Calculated properties

Task: estimate the r2SCAN+rVV10 result for Li2TbYTe4 in P2/m.
Answer: unit-cell volume 456.2 Å³, number of atoms in the cell 16 and volume per atom 28.51 Å³

Q: What does r2SCAN+U give for trigonal Rb2CuMoCl6 in #164?
A: The unit cell volume (10 atoms) is 262.8 Å³.

Q: What does DFT (r2SCAN) give for trigonal Ba9BiAs2O3 in #164?
A: The volume of the unit cell (15 atoms) is 458.3 Å³.

Task: estimate the r2SCAN+rVV10 result for In2AlAsP2 in P1.
Answer: unit cell volume (Z = 2) 292.7 Å³ and volume per atom 24.39 Å³

Q: What does DFT-PBEsol give for rhombohedral AuBi2Te in #166 (remark: doubtful: it relaxed to a cell whose proportions differ from the given one's by over 8%)?
A: The unit cell volume (hexagonal axes) is 337.9 Å³ and the number of atoms in the cell is 12.

Task: estimate the DFT-PBE result for orthorhombic RuCoNiPt2Al5 in #38.
Answer: unit cell volume (20 atoms) 267.2 Å³

Q: What does r2SCAN+U give for monoclinic Pb2Ti3O8 in #12?
A: The volume of the unit cell (26 atoms) is 363.0 Å³.

Q: What does PET-OMAD-S (machine-learned potential) give for TaPbS2 in P63/mmc?
A: The volume of the unit cell is 170.1 Å³ and the number of atoms in the cell is 8.

Q: What does DFT-PBEsol give for monoclinic Au4ZnHgGe2S8 in #6?
A: The cell volume V is 344.6 Å³ and the number of formula units Z is 1.

Task: estimate the r2SCAN+rVV10 result for monoclinic Sr3Al2As4 in #15.
Answer: conventional cell volume 959.4 Å³ and number of formula units Z 4

Task: estimate the AM05 result for Si2GeC in P-4m2.
Answer: cell volume V (Z = 1) 59.84 Å³

Q: What does PET-MAD-S 1.6 (machine-learned potential) give for hexagonal MoRu in #187?
A: The unit cell volume is 29.23 Å³, the number of atoms in the cell is 2 and the volume per atom is 14.61 Å³.

Task: estimate the r2SCAN+rVV10 result for TlLaS2 in R-3m.
Answer: unit cell volume (hexagonal axes) 346.1 Å³ and number of formula units Z 3

Q: What does PET-OMAD-S+D3(BJ) (machine-learned potential) give for cubic SrTiO3?
A: The unit-cell volume (5 atoms) is 57.65 Å³.

Q: What does DFT (r2SCAN) give for Ni2Be in I4/mmm?
A: The unit cell volume is 55.50 Å³ and the number of formula units Z is 2.

Task: estimate the DFT-PBE result for NbMo2 in P-3m1.
Answer: unit-cell volume (Z = 1) 49.28 Å³ and volume per atom 16.43 Å³

Task: estimate the r2SCAN+rVV10 result for YSc2Te4 in C2/m.
Answer: unit cell volume 425.9 Å³ and number of formula units Z 2

Task: estimate the vdW-DF3-opt2 result for rhombohedral HoPd3Au3Hg in #166.
Answer: volume of the conventional unit cell (hexagonal axes, Z = 3) 420.0 Å³ and volume per atom 17.50 Å³

Task: estimate the DFT-PBE result for cubic Cu4SO in #215.
Answer: conventional cell volume 98.19 Å³ and number of formula units Z 1

Task: estimate the DFT (r2SCAN) result for Ba5Ta4O15 in P-3m1.
Answer: volume of the conventional unit cell (24 atoms) 345.4 Å³

Task: estimate the DFT (r2SCAN) result for tetragonal Na3V6N11 in #100.
Answer: unit cell volume (40 atoms) 555.7 Å³

Task: estimate the DFT (r2SCAN) result for monoclinic Ca2MnGe2 in #12.
Answer: volume of the unit cell (Z = 4) 449.4 Å³

Task: estimate the DFT (r2SCAN) result for hexagonal TiPtAl in #194.
Answer: volume of the conventional unit cell (Z = 2) 91.51 Å³

Task: estimate the r2SCAN+rVV10 result for NaPbNpCl6 in P-31c.
Answer: volume of the conventional unit cell 528.7 Å³, number of formula units Z 2 and volume per atom 29.37 Å³